Calculated properties

## tetragonal Sc5Y3N8 in P4mm, no. 99
PBEsol results
unit cell volume (Z = 1): 199.0 Å³
volume per atom: 12.44 Å³

## orthorhombic TaNbP2 in Imm2, no. 44
PET-OMAD-S (machine-learned potential) results
unit cell volume: 124.1 Å³
number of formula units Z: 2

## MgRuAl in Amm2
vdW-DF3-opt1 results
unit cell volume: 177.7 Å³
number of atoms in the cell: 12

## hexagonal Zr5AsSb3 in P6_3/mcm, no. 193
LDA results
unit cell volume (Z = 2): 363.8 Å³

## tetragonal NiCu4Au5 in P4/mmm, no. 123
r2SCAN results
unit cell volume: 144.0 Å³
number of formula units Z: 1

## tetragonal SrNiIrP2 in I-4m2, no. 119
r2SCAN results
unit cell volume (10 atoms): 179.3 Å³
volume per atom: 17.93 Å³

## tetragonal CaLaAg2 in P4/mmm, no. 123
r2SCAN results
unit cell volume (4 atoms): 105.2 Å³

## orthorhombic SrCaCuN in Cmcm, no. 63
CAM-B3LYP results
unit cell volume: 349.5 Å³
number of atoms in the cell: 16

## A15 V3Sn
LDA results
unit cell volume: 114.4 Å³
number of formula units Z: 2

## trigonal SnB2O3F2 in P31m, no. 157
PBE results
unit cell volume (8 atoms): 89.60 Å³
volume per atom: 11.20 Å³

## orthorhombic HfGe2 in Fddd, no. 70
GAM results
unit cell volume (Z = 8): 410.1 Å³

## orthorhombic Ag2GeSbS4 in Pmn2_1, no. 31
r²SCAN+D3(BJ)-ATM results
unit cell volume (16 atoms): 352.5 Å³

## hexagonal GeO2 in P6_422, no. 181
MACE-MPA-0 (machine-learned potential) results
unit cell volume: 150.9 Å³
number of atoms in the cell: 9

## tetragonal Rh2CuSi in P4/mmm, no. 123
r2SCAN results
unit cell volume (Z = 1): 50.41 Å³

## triclinic K2Y2Si2SeS7 in P1, no. 1
PBEsol results
unit cell volume: 341.5 Å³
number of formula units Z: 1

## hexagonal NaGeN in P6_3mc, no. 186
PET-OMat-S (machine-learned potential) results
unit cell volume (Z = 2): 88.21 Å³